Computed values

crystal; space group; case; functional; energy in RPBE above the mixture of its competing phases [meV per atom]
TaRhP; Pnma; compare: mixture; RPBE against the same mixture; 29
LaPtCd₂; Cmcm; compare: mixture; RPBE against the same mixture; -21